C₇H₈ClNOZn [P2₁2₁2₁, no. 19]
functional: r²SCAN+rVV10
average N Bader charge: -1.36 e
average H Bader charge: 0.06 e
average Zn Bader charge: 1.26 e
average C Bader charge: 0.22 e
average O Bader charge: -1.22 e
average Cl Bader charge: -0.68 e

RbGa2I8 [C2/m]
functional: r²SCAN+rVV10
average Rb Bader charge: 0.86 e
average Ga Bader charge: 1.04 e
average I Bader charge: -0.37 e

B₂NiRu₂ [P4/mbm, no. 127]
functional: r2SCAN
average Ni Bader charge: 0.09 e
average Ru Bader charge: 0.17 e
average B Bader charge: -0.21 e

F₄SnZn [C2/c, no. 15]
functional: r2SCAN
average Zn Bader charge: 1.51 e
average Sn Bader charge: 1.67 e
average F Bader charge: -0.80 e

AlIrMgNi [F-43m, no. 216]
functional: r2SCAN
average Mg Bader charge: 1.61 e
average Ni Bader charge: -0.73 e
average Ir Bader charge: -2.86 e
average Al Bader charge: 1.98 e

Al₂₀CeV₂ [Fd-3m, no. 227]
functional: r2SCAN
average Ce Bader charge: 1.07 e
average V Bader charge: -0.38 e
average Al Bader charge: -0.02 e

cotunnite-type H₂Mg
functional: r2SCAN
average Mg Bader charge: 1.71 e
average H Bader charge: -0.85 e

RbKCl6 [P2/m]
functional: r²SCAN+rVV10
average Rb Bader charge: 0.88 e
average K Bader charge: 0.89 e
average Cl Bader charge: -0.30 e

CrGa₂InS₆ [C2/c, no. 15]
functional: r2SCAN
average In Bader charge: 1.49 e
average Ga Bader charge: 1.35 e
average Cr Bader charge: 1.45 e
average S Bader charge: -0.94 e

BaCaIn₂Pd₂ [P-3m1, no. 164]
functional: r2SCAN
average Ba Bader charge: 1.27 e
average Ca Bader charge: 1.35 e
average Pd Bader charge: -1.16 e
average In Bader charge: -0.15 e

La₂MgZn₆ [P-3m1, no. 164]
functional: r2SCAN
average La Bader charge: 1.28 e
average Mg Bader charge: 1.35 e
average Zn Bader charge: -0.65 e

N₆Ti₅Zn [C2/m, no. 12]
functional: r2SCAN
average Zn Bader charge: 1.22 e
average Ti Bader charge: 1.89 e
average N Bader charge: -1.78 e

C₈H₂₄AlGe₂P [P-1, no. 2]
functional: r²SCAN+rVV10
average Al Bader charge: 2.30 e
average Ge Bader charge: 1.41 e
average C Bader charge: -0.52 e
average P Bader charge: -1.39 e
average H Bader charge: 0.02 e

Cu₂Mg₈Ni [C2/m, no. 12]
functional: r2SCAN
average Mg Bader charge: 1.38 e
average Ni Bader charge: -4.23 e
average Cu Bader charge: -3.40 e

cubic Laves phase CaPt₂
functional: r2SCAN
average Ca Bader charge: 1.42 e
average Pt Bader charge: -0.71 e

SbSe₃Sn₂ [Immm, no. 71]
functional: r²SCAN+rVV10
average Sn Bader charge: 0.88 e
average Sb Bader charge: 0.68 e
average Se Bader charge: -0.81 e

CuIrLa₂ [P4/mmm, no. 123]
functional: r2SCAN
average La Bader charge: 1.35 e
average Ir Bader charge: -1.67 e
average Cu Bader charge: -1.03 e

C₁₂H₁₉NO₂ [Cc, no. 9]
functional: r²SCAN+rVV10
average C Bader charge: 0.24 e
average H Bader charge: 0.05 e
average O Bader charge: -1.23 e
average N Bader charge: -1.30 e

Ba2SrRhO6 [C2/m]
functional: r2SCAN
average Ba Bader charge: 1.60 e
average Sr Bader charge: 1.57 e
average Rh Bader charge: 2.03 e
average O Bader charge: -1.13 e

Sc2HBr3 [C2/m]
functional: r²SCAN+rVV10
average Sc Bader charge: 1.52 e
average H Bader charge: -0.87 e
average Br Bader charge: -0.73 e

CaCuSScTe₂ [Cmcm, no. 63]
functional: r2SCAN
average Ca Bader charge: 1.50 e
average Cu Bader charge: 0.29 e
average Sc Bader charge: 1.73 e
average Te Bader charge: -1.12 e
average S Bader charge: -1.29 e

Zr2Te [C2/m]
functional: r2SCAN
average Zr Bader charge: 0.68 e
average Te Bader charge: -1.36 e

FeMnO₈P₂ [Pmn2₁, no. 31]
functional: r²SCAN+U
average Mn Bader charge: 1.94 e
average Fe Bader charge: 2.03 e
average P Bader charge: 3.88 e
average O Bader charge: -1.47 e

AlCa₃In [Cmcm, no. 63]
functional: r2SCAN
average Ca Bader charge: 1.22 e
average In Bader charge: -1.87 e
average Al Bader charge: -1.77 e